La2CoGaC [P4/mmm] was studied in r2SCAN + spin-orbit coupling, where its mL(Co) with spins along the c direction equals 0.089 μ_B and its Co orbital magnetic moment (spin quantization axis along a) equals 0.050 μ_B.

Within r2SCAN+rVV10, CsRbCdCl4 [I4mm] is found to have an E_hull of 14 meV per atom, a cohesive energy of 3.15 eV per atom and a volumetric mass density of 3.52 g/cm³.

Within DFT-LDA, CsNaH2I4 [I422] is found to have a V/N of 33.2 Å^3/atom.

Sn3SSe5 [R3] (under +3.6% shear between [1-100] and [11-20]) was studied in r2SCAN+D3(BJ) (remark: without LO-TO splitting), where its ω_max(Γ) equals 294 1/cm.

Holes in Li2TeO3 [C2/c] was studied in HSE06 + spin-orbit coupling, where its thermopower at 600 K for a doping level of 1e+18 cm⁻³ equals 774 μV K⁻¹, its thermopower at 600 K for a doping level of 1e+19 cm⁻³ equals 575 μV K⁻¹, its thermopower at 600 K for a doping level of 1e+20 cm⁻³ equals 377 μV K⁻¹ and its thermopower at 600 K for a doping level of 1e+21 cm⁻³ equals 178 μV K⁻¹.

Ca2GeO4 [Ama2] was studied in r2SCAN meta-GGA, where its lowest Γ-point phonon frequency excluding acoustic modes (imaginary reported as negative) equals 55.26 1/cm, its average electronic part of the relative permittivity equals 3.275 and its n_avg (long-wavelength limit, mean over directions) equals 1.810.

Y2Ag3Pt3P2 [Fmm2] was studied in DFT (PBEsol), where its DOS within ~0.4 eV of EF equals 0.406 states/eV per atom, its arithmetic mean of the Voigt and Reuss shear moduli equals 49.77 GPa, its aggregate Young's modulus Y (VRH) equals 132.1 GPa, its highest Gamma-point phonon wavenumber of the calculated cell equals 377.4 1/cm, its E_mix (ref. YPt3P and YAg3P, both P4mm) equals 77.94 meV per atom and its VRH Poisson's ratio equals 0.328.

Y2PtCuGa4 [Amm2] was studied in r2SCAN meta-GGA, where its number of 4d electrons per yttrium atom in filled states equals 2.2, its DOS-weighted average of E − EF over occupied Y 4d states equals -2.74 eV, its number of 5d electrons per platinum atom in filled states equals 8.9, its DOS-weighted average of E − EF over occupied Pt 5d states equals -3.92 eV, its number of 3d electrons per copper atom in filled states equals 9.6 and its DOS-weighted average of E − EF over occupied Cu 3d states equals -3.56 eV.

RaYBr5 [C2/c] was studied in r2SCAN+rVV10, where its principal EFG component Vzz at the Ra site equals 6.17 ×10²¹ V/m², its Ra-site field-gradient asymmetry parameter equals 0.38, its principal EFG component Vzz at the Y site equals 4.82 ×10²¹ V/m² and its Y-site field-gradient asymmetry parameter equals 0.88.

Within sX-LDA, In2Cu2BiSb [P-4m2] (at 4 GPa) (remark: doubtful: the k-mesh, or the interpolation on it, may be too coarse) is found to have a DOS within ~0.2 eV of EF of 0.358 states/eV per atom.

Within r2SCAN+rVV10, La4SnAs2 [I-42d] is found to have a total spin magnetic moment with spin-orbit coupling of 0.71 μB per formula unit.

ScLa2 [I4/mmm] was studied in r2SCAN meta-GGA, where its (ρλ)_c equals 17.76 10⁻¹⁶ Ω m².

Sr3RuO6 [R-3] was studied in r2SCAN meta-GGA, where its principal EFG component Vzz at the Sr site equals -3.18 ×10²¹ V/m², its Sr-site field-gradient asymmetry parameter equals 0.86, its Sr quadrupolar coupling constant CQ (absolute value) equals 23.5 MHz and its frequency of the uppermost Sr NQR line equals 3.67 MHz.

K2Y2USe6 [C2/m] was studied in r2SCAN+rVV10, where its energy separation to the next valence band of the same spin equals 0.00 eV.

Within r2SCAN+rVV10, CoTeSe [P3m1] is found to have a plasma frequency of 4.45 eV, an rms band velocity at the Fermi level of 5.66 ×10⁵ m/s, a ρ0λ product of 14.4 ×10⁻¹⁶ Ω m², a minimum unscreened plasma frequency of 3.18 eV, a maximum plasma frequency of 4.97 eV and a resistivity scaling figure of merit ρλ for the best axis of 11.5 ×10⁻¹⁶ Ω m².

GaAlTe2 [P-6m2] was studied in r2SCAN+rVV10 shifted to the HSE06 gap, where its theoretical absorption threshold measured from the band-gap energy equals 1.22 eV, its direct absorption edge (α = 10 μm⁻¹) equals 2.96 eV, its coefficient of direct absorption for 589 nm light equals 0.69 per μm and its ideal solar cell efficiency η (thickness L = 0.5 μm, direct absorption) equals 9.4 %.

BaMg2(PO4)2 [R-3] (T/K = 600) was studied in r2SCAN meta-GGA, where its median vg (heat carriers, highest-κ direction) equals 2.3 km/s and its median lifetime of heat-carrying phonons along the direction of highest thermal conductivity equals 0.90 ps.

Within r2SCAN meta-GGA, Sr2Ag4Ga3Sn [P-4m2] is found to have a real relative permittivity (n² − k²) at 633 nm of -14 and an imaginary part of the dielectric function at 633 nm of 13.

CuV2O6 [P-1] was studied in r2SCAN+U, where its r2SCAN+U BTE phonon MFP at 50% thermal conductivity accumulation at 300 K equals 5.8 nm and its Γ_4ph/Γ_total of heat-carrying phonons at 300 K (r2SCAN+U, BTE) equals 17.1 %.

Within r2SCAN+rVV10, Sn3Se2S2 [C2/m] is found to have a conduction-band effective mass of 0.40 m₀.

Within r2SCAN meta-GGA, BaW2TeO9 [P21] is found to have a number of 5p electrons per barium atom in filled states of 5.9, a DOS-weighted average of E − E_VBM over occupied Ba 5p states of -10.15 eV, a number of 5d electrons per tungsten atom in filled states of 3.1, a DOS-weighted average of E − E_VBM over occupied W 5d states of -3.92 eV, a number of 5s electrons per tellurium atom in filled states of 1.4 and a DOS-weighted average of E − E_VBM over occupied Te 5s states of -7.77 eV.

C4H4N4Cl2 [P21/c] was studied in r2SCAN+rVV10, where its C44 equals 10.6 GPa, its C55 equals 3.1 GPa, its C66 equals 6.8 GPa, its C15 equals -0.6 GPa, its C25 equals -0.8 GPa and its C35 equals 9.4 GPa.

Ba2CuO3 [Immm] was studied in PET-MAD-S 1.6 (machine-learned potential), where its lowest Γ-point phonon frequency excluding acoustic modes (imaginary reported as negative) equals 92.63 1/cm.

Ca3AgAu4 [P4/mmm] was studied in r2SCAN meta-GGA, where its R at λ = 450 nm equals 60 %, its R at λ = 550 nm equals 63 %, its R at λ = 633 nm equals 63 % and its R at λ = 650 nm equals 61 %.

Within r2SCAN meta-GGA, A15 Nb3Rh is found to have a lowest Γ-point phonon frequency excluding acoustic modes (imaginary reported as negative) of 109.8 1/cm.

ZrFeSi [Pnma] was studied in r2SCAN meta-GGA, where its Zr RMS displacement per axis at 298 K equals 0.060 Å, its Fe RMS displacement per axis at 298 K equals 0.068 Å and its Si RMS displacement per axis at 298 K equals 0.067 Å.

Mn4AuSn5 [P4/mmm] was studied in BEEF-vdW, where its degree of spin polarisation around EF equals -27.15 % and its maximum atom-resolved spin moment equals 2.969 μ_B.

LaZrNi2As2 [P-3m1] was studied in r2SCAN meta-GGA, where its number of 3d electrons per nickel atom in filled states equals 8.9, its DOS-weighted average of E − EF over occupied Ni 3d states equals -2.08 eV, its number of 4s electrons per arsenic atom in filled states equals 1.5, its DOS-weighted average of E − EF over occupied As 4s states equals -11.80 eV, its number of 4p electrons per arsenic atom in filled states equals 3.8 and its DOS-weighted average of E − EF over occupied As 4p states equals -3.97 eV.

Within r2SCAN meta-GGA, HfCuP2 [P4/nmm] is found to have a mean imaginary part of the interband dielectric function from 800 to 2500 nm of 17.

Within r2SCAN meta-GGA, Rh2Te3 [R-3c] is found to have a theoretical SOC-corrected band gap of 0.00 eV.

Electrons in In2SeS [P3m1] was studied in HSE06 + spin-orbit coupling, where its thermopower at 900 K for a doping level of 1e+18 cm⁻³ equals -491 μV K⁻¹, its thermopower at 900 K for a doping level of 1e+19 cm⁻³ equals -305 μV K⁻¹ and its thermopower at 900 K for a doping level of 1e+20 cm⁻³ equals -175 μV K⁻¹.

Within r2SCAN meta-GGA, La8Ru3Ir2 [C2/m] is found to have a plasma frequency of 1.93 eV, an rms band velocity at the Fermi level of 3.69 ×10⁵ m/s, a ρ0λ product of 52.4 ×10⁻¹⁶ Ω m², a minimum unscreened plasma frequency of 1.79 eV, a maximum plasma frequency of 2.02 eV and a resistivity scaling figure of merit ρλ for the best axis of 48.5 ×10⁻¹⁶ Ω m².